Mg2Ag6Al in P42/mnm by r2SCAN meta-GGA -> plasma frequency 6.14 eV, rms Fermi velocity 10.2 ×10⁵ m/s, resistivity times mean free path 14.0 ×10⁻¹⁶ Ω m², lowest plasma frequency 5.74 eV, highest plasma frequency 6.87 eV, resistivity times mean free path along best axis 11.2 ×10⁻¹⁶ Ω m²